Task: estimate the hybrid DFT (HSE06) result for InGeGaTe3 (I4mm).
Answer: unit cell volume 335.0 Å³, number of atoms in the cell 12 and volume per atom 27.92 Å³

Task: estimate the DFT (PBEsol) result for fluorite-type PtGa2 (Fm-3m).
Answer: unit cell volume (Z = 4) 207.4 Å³ and volume per atom 17.28 Å³